1. BaCa4Se5 in C2/m: HSE06 calculated energy gap 2.9 eV
2. TlSrGaF6 in P312: r2SCAN calculated energy gap 5.4 eV
3. triclinic C10H8CoN6O4S2 in P-1: HSE06 calculated energy gap 1.9 eV
4. orthorhombic Li2AmO3 in Cmmm: r2SCAN calculated energy gap 0.0 eV
5. triclinic B46C13 in P1: HSE06 calculated energy gap 3.9 eV
6. monoclinic PdTe2Se3 in Pm: v2-sregTM calculated energy gap 0.0 eV
7. cubic ZrIrCuSn in F-43m: HSE06 calculated energy gap 0.7 eV
8. Ag7Sn in Fmmm: r2SCAN calculated energy gap 0.0 eV
9. monoclinic NbZrW2C4 in P2/m: optB88-vdW calculated energy gap 0.0 eV
10. orthorhombic strontium trisulfide in Aea2, constrained to the BaS3 lattice: r2SCAN calculated energy gap 1.5 eV
11. orthorhombic MgFe2Sb2O9 in Pnma: r²SCAN+U calculated energy gap 2.1 eV
12. orthorhombic Y-114 in Cmc21: HSE06 calculated energy gap 2.2 eV